First-principles data

crystal & symmetry & functional & unit cell volume [Å³] & number of formula units Z \\
\hline
ZnAl & P6$_3$/mmc & PBEsol & 121.9 & 4 \\